Computed values

Formula  Space group  Method  Remark  Result
tetragonal Ir$_{2}$AgZn$_{5}$  I4/mmm  r2SCAN meta-GGA  -  volume of the conventional unit cell 224.9 Å³; number of atoms in the cell 16
Zn3Al  R-3m  DFT (PBEsol)  -  volume of the conventional unit cell (hexagonal axes, 12 atoms) 177.1 Å³
rock salt CaSe  -  vdW-DF2  -  volume of the conventional unit cell (Z = 4) 221.4 Å³
double perovskite LiLa$_{2}$RuO$_{6}$  -  DFT (PBE)  -  volume of the conventional unit cell 253.1 Å³; number of atoms in the cell 20
Sn4ZnTe5  I4  DFT (PBEsol)  -  volume of the conventional unit cell 589.6 Å³; number of formula units Z 2
α-MnMoO$_{4}$  C2/m  rev-vdW-DF2  -  volume of the conventional unit cell 674.4 Å³; number of formula units Z 8
monoclinic LiTaS$_{3}$  C2/m  r2SCAN meta-GGA  -  volume of the conventional unit cell 401.0 Å³; number of atoms in the cell 20
BiPOS2  P4/nmm  DFT-LDA  -  volume of the conventional unit cell 175.0 Å³; number of atoms in the cell 10
cubic Tl$_{3}$VSe$_{4}$  I$\bar{4}$3m  r2SCAN meta-GGA  -  volume of the conventional unit cell (Z = 2) 479.0 Å³; volume per atom 29.94 Å³
cubic LiYAuGa  F$\bar{4}$3m  PET-OMat-S (machine-learned potential)  -  volume of the conventional unit cell (16 atoms) 317.9 Å³; volume per atom 19.87 Å³
monoclinic PtNi$_{3}$Ge$_{4}$  Pm  SevenNet-l3i5 (machine-learned potential)  -  volume of the conventional unit cell (Z = 1) 115.7 Å³; volume per atom 14.46 Å³
cubic Re$_{3}$Os  Pm$\bar{3}$n  DFT (PBEsol)  -  volume of the conventional unit cell (Z = 2) 116.9 Å³
Ti₂NbSiGe₅  #5  HSE03  -  volume of the conventional unit cell (18 atoms) 278.7 Å³; volume per atom 15.48 Å³
Zr₂SiPTe₂  #115  rev-vdW-DF2  -  volume of the conventional unit cell (6 atoms) 137.3 Å³; volume per atom 22.89 Å³
orthorhombic SnGe$_{2}$O$_{6}$  Ima2  rigid-ion Morse (force field)  doubtful: it relaxed to a cell whose proportions differ from the given one's by over 8%  volume of the conventional unit cell 524.4 Å³; number of atoms in the cell 36
BaScIn2  P4/mmm  PET-OMAD-S (machine-learned potential)  -  volume of the conventional unit cell 112.1 Å³; number of formula units Z 1; volume per atom 28.01 Å³
trigonal SnSiC$_{2}$  P3m1  DFT-LDA  -  volume of the conventional unit cell 50.39 Å³; number of formula units Z 1
Ti4GaN2S  P-6m2  r2SCAN+rVV10  -  volume of the conventional unit cell 99.63 Å³; number of atoms in the cell 8; volume per atom 12.45 Å³
tetragonal YSbF$_{8}$  P4$_{2}$/mmc  DFT (PBE)  -  volume of the conventional unit cell 415.6 Å³; number of atoms in the cell 20
tetragonal SrWO$_{4}$  I4$_{1}$/amd  SevenNet-0 (machine-learned potential)  -  volume of the conventional unit cell 425.9 Å³; number of atoms in the cell 24
TaBeB  I-4m2  r2SCAN meta-GGA  -  volume of the conventional unit cell (36 atoms) 355.7 Å³; volume per atom 9.880 Å³
hexagonal Ba$_{3}$SrGa$_{3}$  P6$_{3}$/mmc  r2SCAN meta-GGA  -  volume of the conventional unit cell (Z = 2) 485.9 Å³
BaRu2C2  I4/mmm  r2SCAN meta-GGA  -  volume of the conventional unit cell (10 atoms) 164.0 Å³
orthorhombic Cu$_{3}$B$_{5}$O$_{9}$  P2$_{1}$2$_{1}$2$_{1}$  r2SCAN meta-GGA  -  volume of the conventional unit cell (68 atoms) 621.5 Å³
hexagonal KPtSb  P6$_{3}$/mmc  DFT (PBE)  -  volume of the conventional unit cell 188.2 Å³; number of atoms in the cell 6
Hf4SiC2  Cmcm  PET-MAD-S 1.6 (machine-learned potential)  -  volume of the conventional unit cell 426.9 Å³; number of formula units Z 4
AgZnInTe3  C2221  r2SCAN+rVV10  -  volume of the conventional unit cell (24 atoms) 757.4 Å³
cubic FrCsTiCl$_{6}$  F$\bar{4}$3m  HSE06 hybrid DFT  -  volume of the conventional unit cell 1189 Å³; number of atoms in the cell 36; volume per atom 33.03 Å³
cubic Er$_{2}$Pt  Fm$\bar{3}$m  r2SCAN meta-GGA  -  volume of the conventional unit cell 309.4 Å³; number of atoms in the cell 12
tetragonal KCd$_{4}$Sb$_{3}$  P4/mmm  MACE-MPA-0 (machine-learned potential)  -  volume of the conventional unit cell (8 atoms) 254.9 Å³; volume per atom 31.87 Å³
Pd2PtAl2  C2  PET-OMat-S (machine-learned potential)  -  volume of the conventional unit cell 312.2 Å³; number of atoms in the cell 20
hexagonal LuScFe$_{3}$Co  P6$_{3}$mc  r2SCAN meta-GGA  -  volume of the conventional unit cell (12 atoms) 180.7 Å³; volume per atom 15.06 Å³